Computed values

* Mn(H2PO4)2·2H2O (P21/c): r²SCAN+U+rVV10 vibrational entropy (50 K) 23 J/(mol K), vibrational entropy (100 K) 76 J/(mol K), vibrational entropy (200 K) 178 J/(mol K), vibrational entropy (298 K) 269 J/(mol K), vibrational entropy (600 K) 489 J/(mol K), vibrational entropy (1000 K) 697 J/(mol K)
* Hf2TiPd4As4 (Pm, #6): r2SCAN energy above hull 5 meV/atom, cohesive energy 4.94 eV/atom, states at Fermi level 0.09 per eV per atom, unenhanced Sommerfeld coefficient 2.4 mJ/(mol K²), density 9.77 g/cm³, formation energy with spin-orbit coupling -0.816 eV/atom
* LaCO (C2/m): r2SCAN vibrational entropy (50 K) 5.1 J/(mol K), vibrational entropy (100 K) 19.5 J/(mol K), vibrational entropy (200 K) 49.8 J/(mol K), vibrational entropy (298 K) 72.9 J/(mol K), vibrational entropy (600 K) 119.1 J/(mol K), vibrational entropy (1000 K) 155.1 J/(mol K)
* Rh2FeGa (P4/mmm): r2SCAN energy above hull 21 meV/atom, cohesive energy 5.12 eV/atom, states at Fermi level 0.31 per eV per atom, unenhanced Sommerfeld coefficient 2.88 mJ/(mol K²), density 10.3 g/cm³
* Zr10CrW (P-1, #2), -0.8% (001) biaxial strain: PBEsol+DMFT electronic heat capacity coefficient γ 42.97 mJ/(mol K²)
* VSnS2Se2 (P-3m1, #164), in the NbSnS2Se2 lattice: PBEsol+DMFT electronic heat capacity coefficient γ 24.600 mJ/(mol K²)
* ordered RuI2.5Cl0.5 (Amm2, #38): r²SCAN+rVV10 energy above hull 12 meV/atom, cohesive energy 2.99 eV/atom, states at Fermi level 0.13 per eV per atom, unenhanced Sommerfeld coefficient 1.24 mJ/(mol K²), density 5.75 g/cm³, formation energy with spin-orbit coupling -0.241 eV/atom
* YCoCuGe2 (I-4m2, #119): r2SCAN energy above hull 25 meV/atom, cohesive energy 4.63 eV/atom, states at Fermi level 0.30 per eV per atom, unenhanced Sommerfeld coefficient 3.55 mJ/(mol K²), density 7.22 g/cm³